DFT results

crystal; symmetry; method; result
tetragonal BaGe₂As₂; P4₂mc; r2SCAN+rVV10; "Bader partial charge averaged over Ba sites 1.38 e; Bader partial charge averaged over Ge sites 0.22 e; Bader partial charge averaged over As sites -0.91 e"
La2ZnAl3; P63/mmc; r2SCAN meta-GGA; "Bader partial charge averaged over La sites 1.03 e; Bader partial charge averaged over Zn sites -0.76 e; Bader partial charge averaged over Al sites -0.44 e"
monoclinic CrTcF₆; C2/m; r2SCAN+U; "Bader partial charge averaged over Cr sites 2.05 e; Bader partial charge averaged over Tc sites 2.09 e; Bader partial charge averaged over F sites -0.69 e"
triclinic Rh₂Pd₁₃; P1̄; r2SCAN meta-GGA; "Bader partial charge averaged over Rh sites 0.15 e; Bader partial charge averaged over Pd sites -0.02 e"
tetragonal LuAu₂; I4/mmm; r2SCAN meta-GGA; "Bader partial charge averaged over Lu sites 1.77 e; Bader partial charge averaged over Au sites -0.89 e"
monoclinic LaRhTiO₆; C2; r2SCAN meta-GGA; "Bader partial charge averaged over La sites 2.29 e; Bader partial charge averaged over Rh sites 1.83 e; Bader partial charge averaged over Ti sites 2.31 e; Bader partial charge averaged over O sites -1.07 e"
MgAg5Ga; P4/mmm; r2SCAN meta-GGA; "Bader partial charge averaged over Mg sites 1.56 e; Bader partial charge averaged over Ag sites -0.37 e; Bader partial charge averaged over Ga sites 0.30 e"
orthorhombic RbYAuTe₃; Cmcm; r2SCAN+rVV10; "Bader partial charge averaged over Rb sites 0.79 e; Bader partial charge averaged over Y sites 1.84 e; Bader partial charge averaged over Au sites -0.41 e; Bader partial charge averaged over Te sites -0.74 e"
LaZnAl3; I-4m2; r2SCAN meta-GGA; "Bader partial charge averaged over La sites 1.36 e; Bader partial charge averaged over Zn sites -0.87 e; Bader partial charge averaged over Al sites -0.16 e"
Cr2TiSe4; C2/m; r2SCAN meta-GGA; "Bader partial charge averaged over Cr sites 1.20 e; Bader partial charge averaged over Ti sites 1.50 e; Bader partial charge averaged over Se sites -0.98 e"
Cs2TeO4; Pnma; r2SCAN meta-GGA; "Bader partial charge averaged over Cs sites 0.90 e; Bader partial charge averaged over Te sites 3.09 e; Bader partial charge averaged over O sites -1.22 e"
monoclinic Pt₂RhO₆; C2/m; r2SCAN+rVV10; "Bader partial charge averaged over Pt sites 1.63 e; Bader partial charge averaged over Rh sites 1.59 e; Bader partial charge averaged over O sites -0.81 e"